First-principles data

PBEsol+DMFT at 600 K, paramagnetic gives FeCaO2 (No. 11) a maximum DMFT instantaneous local moment √⟨m_z²⟩ of 3.88 μ_B, a maximum single-axis long-lived local moment of the paramagnetic phase from DMFT of 3.86 μ_B and an Eg (DMFT, paramagnetic) of 3.0 eV. PBEsol+DMFT at 600 K, paramagnetic predicts that C2/c FeSiO3 clinopyroxene has a maximum DMFT instantaneous local moment √⟨m_z²⟩ of 3.89 μ_B, a maximum single-axis long-lived local moment of the paramagnetic phase from DMFT of 3.87 μ_B and an Eg (DMFT, paramagnetic) of 3.29 eV.